DFT results

| Compound | Space group | Method | Result |
|---|---|---|---|
| Sc6MoSb2 | P-62m, hexagonal | DFT-r2SCAN | n(Sb 5p) per atom summed over filled states 4.1; Sb 5p-band center vs. EF (occupied states) -3.19 eV |
| Cu2Au8Ga | C2/m, monoclinic | DFT-r2SCAN | n(Cu 3d) per atom summed over filled states 9.8; Cu 3d-band center vs. EF (occupied states) -2.37 eV; n(Au 5d) per atom summed over filled states 9.7; Au 5d-band center vs. EF (occupied states) -4.59 eV; n(Ga 4s) per atom summed over filled states 1.5; Ga 4s-band center vs. EF (occupied states) -6.47 eV |
| Sc3RhGa2AlSn2 | Amm2, orthorhombic | DFT-r2SCAN | n(Sc 3d) per atom summed over filled states 1.9; Sc 3d-band center vs. EF (occupied states) -2.17 eV; n(Rh 4d) per atom summed over filled states 8.4; Rh 4d-band center vs. EF (occupied states) -3.19 eV; n(Ga 4s) per atom summed over filled states 1.1; Ga 4s-band center vs. EF (occupied states) -7.25 eV |
| Pd12Cu6Sb | R-3, rhombohedral | DFT-r2SCAN | n(Sb 5p) per atom summed over filled states 3.1; Sb 5p-band center vs. EF (occupied states) -4.95 eV |
| SrCoGe2 | Cmcm, orthorhombic | DFT-r2SCAN | n(Co 3d) per atom summed over filled states 8.0; Co 3d-band center vs. EF (occupied states) -1.52 eV; n(Ge 4s) per atom summed over filled states 1.5; Ge 4s-band center vs. EF (occupied states) -8.59 eV; n(Ge 4p) per atom summed over filled states 3.1; Ge 4p-band center vs. EF (occupied states) -2.73 eV |
| CsRbRuO4 | P21/m, monoclinic | DFT-r2SCAN | n(Cs 5p) per atom summed over filled states 5.9; cesium 5p band centre (filled states only, valence band top at zero) -8.17 eV; n(Rb 4p) per atom summed over filled states 6.0; rubidium 4p band centre (filled states only, valence band top at zero) -10.63 eV; n(Ru 4d) per atom summed over filled states 5.5; ruthenium 4d band centre (filled states only, valence band top at zero) -5.64 eV |
| Na3Hg2IrO6 | C2/m | DFT-r2SCAN | n(Hg 5d) per atom summed over filled states 9.9; Hg 5d-band center vs. EF (occupied states) -6.01 eV; n(Ir 5d) per atom summed over filled states 6.3; Ir 5d-band center vs. EF (occupied states) -4.36 eV; n(O 2p) per atom summed over filled states 5.0; O 2p-band center vs. EF (occupied states) -3.33 eV |
| RbMgInBr4 | P21/m, monoclinic | r2SCAN+rVV10 | n(Rb 4p) per atom summed over filled states 6.0; rubidium 4p band centre (filled states only, valence band top at zero) -10.02 eV; n(In 5s) per atom summed over filled states 1.9; indium 5s band centre (filled states only, valence band top at zero) -2.24 eV; n(In 5p) per atom summed over filled states 0.8; n(Br 4p) per atom summed over filled states 5.6 |